Simulation summary

According to PBEsol+DMFT, Sr2Ni3 [Immm, no. 71] has a Sommerfeld coefficient of 10.375 mJ/(mol K²).

According to PBEsol+DMFT, Ta4Rh [I4/m, no. 87] has a Sommerfeld coefficient of 8.525 mJ/(mol K²).

At the PBEsol+DMFT level, ZrTaNi4Te6 [Pm, no. 6] shows a Sommerfeld coefficient of 33.11 mJ/(mol K²).

According to PBEsol+DMFT, Hf2Nb2CN3 [Pmmm, no. 47] has a Sommerfeld coefficient of 7.984 mJ/(mol K²).

According to DFT (r2SCAN), Fe8Si2B3 [Pmmn, no. 59] has an E_hull of 20 meV per atom, an atomization energy per atom of 5.26 eV atom⁻¹, a Fermi-level density of states of 0.45 per eV per atom, a bare Sommerfeld coefficient of 13.9 mJ/(mol K²) and a density of 6.89 g cm⁻³.

According to DFT (r2SCAN), Ba3U2O4N3 [Immm, no. 71] has an E_hull of 21 meV per atom, an atomization energy per atom of 6.09 eV atom⁻¹, a Fermi-level density of states of 0.91 per eV per atom, a bare Sommerfeld coefficient of 25.8 mJ/(mol K²), a density of 7.84 g cm⁻³ and a formation enthalpy with spin-orbit coupling of -2.560 eV atom⁻¹.

According to PBEsol+DMFT, Co4Ni [Immm, no. 71] (biaxial ε_∥ = -1%, (100) plane) has a Sommerfeld coefficient of 63.65 mJ/(mol K²).

According to DFT (r2SCAN), MgAlF6 [Fm-3m] has a vibrational entropy S_vib at T = 50 K of 13.6 J/(mol K), a vibrational entropy S_vib at T = 100 K of 49.6 J/(mol K), a vibrational entropy S_vib at T = 200 K of 124.8 J/(mol K), a vibrational entropy S_vib at T = 298 K of 185.6 J/(mol K), a vibrational entropy S_vib at T = 600 K of 310.4 J/(mol K) and a vibrational entropy S_vib at T = 1000 K of 408.8 J/(mol K).

According to DFT (r2SCAN), Sr2Rh [Fm-3m, no. 225] has a wavenumber of the lowest-lying optical phonon at the Brillouin zone centre (negative if imaginary) of 101.5 1/cm, a mean linear thermal expansivity at 300 K of 20.02 ppm/°C, a heat-capacity-weighted average of the mode Grüneisen parameters at 300 K of 1.575, a C_p at 300 K of 77.46 J/(mol K) and a standard entropy at 298.15 K of 148.53 J/(mol K).

At the DFT (r2SCAN) level, LuCd2 [P6/mmm, no. 191] shows an E_hull of 0.0 meV per atom, an atomization energy per atom of 2.45 eV atom⁻¹, a Fermi-level density of states of 0.57 per eV per atom, a bare Sommerfeld coefficient of 4.05 mJ/(mol K²) and a density of 9.60 g cm⁻³.

According to r2SCAN, harmonic, TiSnF6 [P1, no. 1] has a band-edge frequency ratio f_upper/f_lower of the first phononic bandgap calculated with r2SCAN (1 if no gap exists) of 1.03, a ZPVE (r²SCAN) of 48.9 meV per atom and a harmonic vibrational entropy at 298 K from r2SCAN of 228.8 J/(mol K).

According to r2SCAN+rVV10, harmonic, at constant volume, Ho2Cu4As5 [I4/mmm, no. 139] has an isochoric heat capacity at 298 K from r2SCAN harmonic lattice dynamics of 263 J/(mol K).

According to a learned potential, harmonic, on a structure that the potential relaxed and DFT didn't, L12 Ni3Ge has a MLIP ratio of the top to the bottom of the first phonon gap (1 if gapless) of 1, a ZPE (MLIP) of 36.5 meV per atom and a MLIP vibrational entropy S_vib at 298 K of 114.8 J/(mol K).

According to DFT (r2SCAN), Y3RhPtIn3Ge [P-6, no. 174] has an E_hull of 0.0 meV per atom, an atomization energy per atom of 4.81 eV atom⁻¹, a Fermi-level density of states of 0.44 per eV per atom, a bare Sommerfeld coefficient of 9.36 mJ/(mol K²), a density of 8.31 g cm⁻³ and a formation enthalpy with spin-orbit coupling of -0.963 eV atom⁻¹.

At the PET-OMAD-S (machine-learned potential) level, nickel monoboride (NiB) [I41/amd, no. 141] shows a wavenumber of the lowest-lying optical phonon at the Brillouin zone centre (negative if imaginary) of 138.2 1/cm, a mean linear thermal expansivity at 300 K of 7.521 ppm/°C, a heat-capacity-weighted average of the mode Grüneisen parameters at 300 K of 1.555, a C_p at 300 K of 37.42 J/(mol K) and a standard entropy at 298.15 K of 34.68 J/(mol K). In experiments on NiB (Cmcm), the heat capacity is 34.63 J/(mol K) (298.15 K) and the standard entropy is 30.1 J/(mol K) (298 K).

According to DFT (r2SCAN), Ca6Cu2Zn [Immm, no. 71] has an E_hull of 41 meV per atom, an atomization energy per atom of 2.49 eV atom⁻¹, a Fermi-level density of states of 0.87 per eV per atom, a bare Sommerfeld coefficient of 18.45 mJ/(mol K²) and a density of 2.72 g cm⁻³.

At the DFT (r2SCAN) level, BaCaAu10 [Pmmm, no. 47] shows an E_hull of 3 meV per atom, an atomization energy per atom of 3.66 eV atom⁻¹, a Fermi-level density of states of 0.34 per eV per atom, a bare Sommerfeld coefficient of 9.6 mJ/(mol K²), a density of 13.87 g cm⁻³ and a formation enthalpy with spin-orbit coupling of -0.468 eV atom⁻¹.

According to DFT (r2SCAN), AgCu2MnS4 [I-42m, no. 121] has a constant-volume heat capacity (Cv, 50 K) of 62.4 J/(mol K), a constant-volume heat capacity (Cv, 100 K) of 115.2 J/(mol K), a constant-volume heat capacity (Cv, 200 K) of 167.2 J/(mol K), a constant-volume heat capacity (Cv, 298 K) of 183.2 J/(mol K), a constant-volume heat capacity (Cv, 600 K) of 195.2 J/(mol K) and a constant-volume heat capacity (Cv, 1000 K) of 197.6 J/(mol K).

At the a learned potential, harmonic, at constant volume, on a structure that the potential relaxed and DFT didn't level, ZnTi3N2 [P63/mmc, no. 194] (element: Zn, at: M) shows a lattice specific heat C_v at 298 K (harmonic phonons, ML potential) of 116.4 J/(mol K).

According to DFT (r2SCAN), Y8IrAu2 [C2/m, no. 12] has an E_hull of 46 meV per atom, an atomization energy per atom of 4.83 eV atom⁻¹, a Fermi-level density of states of 0.54 per eV per atom, a bare Sommerfeld coefficient of 14.1 mJ/(mol K²), a density of 7.32 g cm⁻³ and a formation enthalpy with spin-orbit coupling of -0.575 eV atom⁻¹.

At the DFT (r2SCAN) level, La2PdAl2 [C2/m, no. 12] shows an E_hull of 68 meV per atom, an atomization energy per atom of 4.45 eV atom⁻¹, a Fermi-level density of states of 0.73 per eV per atom, a bare Sommerfeld coefficient of 8.65 mJ/(mol K²) and a density of 6.01 g cm⁻³.

According to DFT (r2SCAN), V3Ru4Si [R-3m] has an E_hull of 0.0 meV per atom, an atomization energy per atom of 5.97 eV atom⁻¹, a Fermi-level density of states of 0.67 per eV per atom, a bare Sommerfeld coefficient of 12.72 mJ/(mol K²) and a density of 9.29 g cm⁻³.

According to DFT (r2SCAN), Zr3NiGe3 [C2/m] has an E_hull of 10 meV per atom, an atomization energy per atom of 5.62 eV atom⁻¹, a Fermi-level density of states of 0.46 per eV per atom, a bare Sommerfeld coefficient of 7.63 mJ/(mol K²) and a density of 7.50 g cm⁻³.

According to DFT (r2SCAN), La6Mg2CoRu [Fm-3m, no. 225] has an E_hull of 64 meV per atom, an atomization energy per atom of 3.92 eV atom⁻¹, a Fermi-level density of states of 1.11 per eV per atom, a bare Sommerfeld coefficient of 26.1 mJ/(mol K²) and a density of 5.33 g cm⁻³.